Simulation summary

Na₂GdF₆ (#150) was studied in r²SCAN, where its net magnetization equals 0.00 μB per atom.
MnCrBO₄ (#62) was studied in r²SCAN+U, where its computed Eg^dir equals 2.58 eV.